Formula	Space group	Functional	r2SCAN orbital moment on the atom with the largest magnetic moment [Bohr magnetons]
Ba₃FeSbO₇	#107	r2SCAN with spin-orbit coupling in second variation	0.018